Simulation summary

P-43m Cu3VS4(100) on P63mc MgTe(11-20)
functional: r²SCAN+rVV10
shortest distance across: 2.49 Å

tetragonal BaTiO₃(210) with a tetragonal Ti₅Te₄(110) overlayer
functional: r²SCAN+rVV10
shortest distance across: 1.81 Å
interface dipole: 0.63 eV